| formula | symmetry | case | theory | remark | surface energy [J/m²] |
|---|---|---|---|---|---|
| YLaSe₃ (1 0 1) surface | Pnma, #62 | outermost layer La (out of LaSe₂), subsurface 2 Se (out of LaSe₂) and Se | r2SCAN+rVV10 | - | 0.67 |
| orthorhombic Sr2Si | Pnma | (101) surface, ending in SrSi over Sr | r2SCAN meta-GGA | - | 0.75 |
| Ba₃IrC₃N₃ (0001) surface | P6₃/m, #176 | - | r2SCAN meta-GGA | - | 0.60 |
| CoNb₄Si (3 3 2) surface | P4/mcc, #124 | spin-restricted | GGA-PBEsol | - | 2.74 |
| C₆H₂Cl₄InN₂S₄ (0 1 0) surface | Cmcm, #63 | outermost layer 2 N, subsurface 4 S and 2 Cl | r2SCAN+rVV10 | - | 0.19 |
| Ti₂HfMg₃N₆ (0 1 0) surface | C2/m, #12 | 13.8-Å-thick slab | r2SCAN+SOC | doubtful: it includes the strain energy of another functional's geometry | 2.64 |
| Pd₆TiSc (1 0 0) surface | Fm3̄m, #225 | - | r2SCAN meta-GGA | - | 1.97 |
| IrRbSi (0 0 1) surface | P4/nmm, #129 | - | r2SCAN+rVV10 | - | 0.10 |
| HgCdO2 | R-3m | (01-12) surface, ending in O over HgCd | r2SCAN meta-GGA | - | 0.42 |
| ZnNd₂BaO₅ (1 1 1) surface | I4/mcm, #140 | - | r2SCAN+rVV10 | - | 1.37 |
| NbTa₄Ti₃Gd₄Ca₃NaO₂₈ (0 1 1) surface | P1, #1 | - | r2SCAN meta-GGA | may be polar | 1.89 |
| AlCo₃Fe₂ (011̄2) surface | P3̄m1, #164 | - | r2SCAN meta-GGA | - | 2.61 |
| ZnAgAsO₄ (112̄2) surface | P6₃, #173 | - | r2SCAN meta-GGA | perhaps lowered by a distortion | 0.69 |
| A15 Mo3Ge | Pm-3n | (211) surface | r2SCAN meta-GGA | - | 2.55 |
| Ag₂SbSe₃ (1 0 1) surface | Pnma, #62 | - | r2SCAN+rVV10 | - | 0.44 |
| Pt₃Rh₅ (1 1 0) surface | P4/mmm, #123 | 7.7-Å-thick slab | GGA-PBEsol | - | 2.59 |
| RhCu₈Ag₁₆P₇Se₃₂ (0 1 1̄) surface | P1, #1 | - | r2SCAN meta-GGA | - | 0.25 |
| ScGeO | P4/nmm | (100) surface | r2SCAN meta-GGA | - | 0.91 |
| Be₃ZnTe₄ (1 0 0) surface | P4̄3m, #215 | - | r2SCAN+rVV10 | - | 0.76 |
| GaPdRuZr (1 0 0) surface | I4̄m2, #119 | 6.3-Å-thick slab | r2SCAN meta-GGA | - | 1.97 |
| Y5Si4 | Pnma | (010) surface | r2SCAN meta-GGA | - | 1.13 |
| C₈N₂F₄ (0 1 3) surface | P2₁2₁2₁, #19 | - | r2SCAN+rVV10 | - | 0.14 |
| vanadium dioxide(R) | - | (1 1 0) face, 9.6-Å-thick slab | r2SCAN meta-GGA | - | 0.56 |
| Ta₄SrNa₃O₁₂ (3 1 0) surface | Im3̄, #204 | - | r2SCAN meta-GGA | - | 1.26 |
| ordered Sn₀.₅Ge₀.₅Te (0 1 0) surface | Pm, #6 | - | r2SCAN+rVV10 | - | 0.39 |
| zincblende manganese(II) telluride (3 3 1) surface | - | - | r2SCAN+rVV10 | may be polar | 0.58 |
| Nb5Si3 | I4/mcm | (310) surface | r2SCAN meta-GGA | - | 2.57 |
| HfSc (112̄2) surface | P6̄m2, #187 | - | r2SCAN meta-GGA | - | 1.73 |
| Ca3Al2As4 | C2/c | (110) surface, ending in As over Al | r2SCAN meta-GGA | - | 0.81 |
| Ta₄GaTe₄Se₄ (5 1 1) surface | F4̄3m, #216 | - | r2SCAN+rVV10 | - | 0.57 |
| ReB2-type WB2 | P63/mmc | (20-21) surface | r2SCAN meta-GGA | - | 3.41 |
| LiTl11Pa4F32 | Cm | (11-1) surface | r2SCAN meta-GGA | - | 0.17 |